{"compound": "In4Ga2PAs5", "space_group": "C2", "system": "neutral vacant indium site (Va_In) (next to 4 As), 36-atom simulation cell", "method": "hybrid DFT (HSE06)", "calculated widest gap near the Fermi level [eV]": 0.495, "calculated gap between filled and empty levels [eV]": 0.000}
{"compound": "As2Se3", "space_group": "C2/m", "method": "TASK", "calculated widest gap near the Fermi level [eV]": 1.030, "calculated gap between filled and empty levels [eV]": 1.030, "experimental value": "As2Se3 (amorphous): optical gap = 1.8 eV (bulk glass)"}